DFT results

1. Y4PbGe7 [Cm]: optB88-vdW (remark: doubtful: it includes the strain energy of another functional's geometry) energy of mixing from YGe2 and YPb2 in the Cmcm structure 66.47 meV/atom